orthorhombic TaCu3Se2S2 (Cmm2) / LDA / cell volume V (16 atoms): 322.6 Å³ / volume per atom: 20.16 Å³
rhombohedral Bi3LiO6 (R3) / r²SCANh / cell volume V (hexagonal axes): 424.2 Å³ / number of formula units Z: 3
wurtzite HgS (P63mc) / r2SCAN / cell volume V: 104.8 Å³ / number of atoms in the cell: 4 / volume per atom: 26.20 Å³
YSc2Ga3N6 (Cm) / PBEsol / cell volume V: 266.0 Å³ / number of atoms in the cell: 24
Zn2SnSiAsP3 (P1) / HSE06 / cell volume V: 172.1 Å³ / number of formula units Z: 1
monoclinic FeCoHoCl7 (C2) / r²SCAN+U+rVV10 / cell volume V (40 atoms): 907.2 Å³ / volume per atom: 22.68 Å³
tetragonal ZnPt5P (P4/mmm) / OFR2 / cell volume V (7 atoms): 104.1 Å³
tetragonal AgZrNb (I4mm) / PET-OMat-S (machine-learned potential) / cell volume V: 116.9 Å³ / number of formula units Z: 2
orthorhombic Ni5Ti (Cmmm) / EAM (force field) / cell volume V (12 atoms): 140.7 Å³
hexagonal FeCo3 (P-6m2) / SevenNet-0 (machine-learned potential) / cell volume V: 39.82 Å³ / number of formula units Z: 1
orthorhombic ScY (Pnma) / r2SCAN / cell volume V (8 atoms): 233.8 Å³ / volume per atom: 29.23 Å³
alpha′-FeCo / BLYP / cell volume V: 24.22 Å³ / number of atoms in the cell: 2